Computed values

SrAgF6 in R-3m by r2SCAN => Ag–F nearest-neighbor distance 1.98 Å, Sr–F nearest-neighbor distance 2.68 Å
BiGaTe2 in R-3m by r²SCAN+rVV10 => energy above hull (E_hull) 111 meV per atom, atomisation energy per atom 2.86 eV/atom, mass per unit volume 7.32 g/cm3, ΔE_f with SOC -0.182 eV/atom